formula, space group, theory, plasma frequency ω_p [eV], root mean square (RMS) electron velocity on the Fermi surface [×10⁵ m/s], ρλ [×10⁻¹⁶ Ω m²], min. plasma freq. [eV], maximum plasma energy ħω_p [eV], ρλ along the most favorable axis [×10⁻¹⁶ Ω m²]
InAu₁₁Ca, C2/m, r²SCAN, 5.17, 8.53, 16.7, 4.50, 5.87, 13.3
Nb2CSe, P63/mmc, r²SCAN, 4.14, 4.73, 15.1, 2.57, 4.73, 11.7